At the SOGGA11 level, Y2Zr2GeSi [P4mm] shows an average DOS within approximately ±0.2 eV of the Fermi level of 0.739 states/eV per atom.